Within Eliashberg theory (on r²SCAN's linear response, with PBEsol's spin-orbit correction), HfGe2 [Cmcm] is found to have a r2SCAN electronic specific heat coefficient γ, including any spin-orbit correction of 2.35 mJ/(mol K²), an anisotropic Migdal–Eliashberg critical temperature T_c (r²SCAN, SOC-corrected where applicable) of 0.0 K, an electron-phonon coupling constant λ of 0.32, an isotropic Eliashberg T_c of 0.0 K, a r2SCAN λ⟨ω²⟩ with spin-orbit correction where applied of 112 meV² and a logarithmic moment ω_log of the Eliashberg spectral function at the r2SCAN level, after any spin-orbit correction of 16.2 meV. Experiment gives HfGe2 (Cmcm) a superconducting temperature of 2.2 K.